Calculated properties

monoclinic Ce₄RuAt₅ in C2/m
functional: r2SCAN+rVV10
volumetric mass density: 7.31 g/cm³

monoclinic calcium cobalt oxide Ca₂CoO₄ in P2₁/c
functional: r2SCAN+U
mh at 23° to the (100) plane normal: 5.7 m_0
hole effective mass along b: 15 m_0
effective hole mass mh parallel to [101̄]: 19 m_0